DFT results

When NaLiBe3O4 in C2/m is calculated with a fit to the RPA's screening (on r2SCAN's bands), the inverse range of the dielectric screening is 1.40 Å⁻¹.

We ran a fit to the RPA's screening (on r2SCAN's bands) on CdAlSbTe in Pmm2 and found that its inverse range of the dielectric screening is 1.12 Å⁻¹.